DFT results

ilmenite-type SnTiO3 by DFT-HSE06 (remark: doubtful: it relaxed to a cell whose proportions differ from the given one's by over 8%) -> unit cell volume (hexagonal axes, 30 atoms) 520.6 Å³
Cu1 Hf1 W1 (space group P4/nmm, #129) by DFT-r2SCAN -> unit cell volume 97.18 Å³, number of formula units Z 2
Na2PtC6N6 (space group P-31m) by DFT-PBEsol -> unit cell volume 256.3 Å³, number of atoms in the cell 15
Mg2 S1 Se2 Zn1 (space group Imm2, #44) by DFT-PBEsol -> unit cell volume (Z = 2) 283.4 Å³, volume per atom 23.61 Å³
TcCuAl2 (space group P4/mmm) by DFT-r2SCAN -> unit cell volume 53.16 Å³, number of atoms in the cell 4
Au1 S6 Sc1 Sr2 (space group Fm-3m, #225) by DFT-PBEsol -> unit cell volume (40 atoms) 902.2 Å³, volume per atom 22.56 Å³
ErNbO4 (erbium niobate) (space group C2/c, #15) by DFT-r2SCAN -> unit cell volume (24 atoms) 287.8 Å³
Nb1 Rb1 S3 (space group Cmc21, #36) by r2SCAN+rVV10 -> unit cell volume (Z = 4) 515.6 Å³
C1 In1 (space group Fm-3m, #225) by optB88-vdW -> unit cell volume 113.0 Å³, number of atoms in the cell 8
Ba1 Cu2 O4 (space group Imma, #74) by HSEsol -> unit cell volume 425.6 Å³, number of formula units Z 4
B2 H2 Na2 O5 (space group P2/c, #13) by DFT-HSE06 -> unit cell volume 219.3 Å³, number of atoms in the cell 22, volume per atom 9.970 Å³
Mo2 N2 Sb1 Ta1 (space group P4mm, #99) by PET-OMAD-S (machine-learned potential) -> unit cell volume (6 atoms) 78.58 Å³
SrCaMnSe3 (space group Cmcm) by r2SCAN+rVV10 -> unit cell volume 626.4 Å³, number of atoms in the cell 24
Ge5C2F2 (space group P-1) by r2SCAN+rVV10 -> unit cell volume (72 atoms) 1268 Å³
Y2O2Se (yttrium oxyselenide) (space group P-3m1, #164) by CHGNet 0.3.0 (machine-learned potential) -> unit cell volume (Z = 1) 89.07 Å³
Cu6 Ta1 V1 Zn4 (space group I4/mmm, #139) by DFT-r2SCAN -> unit cell volume (Z = 2) 307.8 Å³
C3 Ge5 (space group P-43m, #215) by DFT-PBEsol -> unit cell volume 116.4 Å³, number of formula units Z 1, volume per atom 14.55 Å³
Ge3 Mo1 Se6 (space group P1, #1) by r2SCAN+rVV10 -> unit cell volume (Z = 4) 1013 Å³
Ga5P3Sb2 (space group R3m) by DFT-r2SCAN -> unit cell volume (hexagonal axes, 30 atoms) 706.0 Å³, volume per atom 23.53 Å³
Au5 Cl4 H1 (space group I4/mmm, #139) by rVV10 -> unit cell volume (Z = 2) 486.9 Å³
Al6 As6 Ga1 Sb1 (space group R3m, #160) by PET-OMat-S+D3(BJ) (machine-learned potential) -> unit cell volume (hexagonal axes) 992.5 Å³, number of formula units Z 3
SrO2 (strontium peroxide) (space group I4/mmm, #139) by DFT (LDA) -> unit cell volume (Z = 2) 78.20 Å³
Ba2 Bi4 Mg2 Sr1 (space group C2/m, #12) by DFT-r2SCAN -> unit cell volume 650.5 Å³, number of formula units Z 2
SbTaO4 (space group Pnc2) by DFT-r2SCAN -> unit cell volume (12 atoms) 161.8 Å³